formula  space group  method  remark  total magnetic moment [μB/formula unit]
YZn3GaBi4  I4mm, tetragonal  r²SCAN+rVV10  -  0.00
BaB2CrO6  R-3, rhombohedral  DFT (r2SCAN)  another spin order may be lower  2.0
Ti2CuNiAl8  P4/mmm, tetragonal  DFT (PBE)  another spin order may be lower  0.83
Fe3PbSn2  P6/mmm, hexagonal  HSE12s  not the ground state  8.87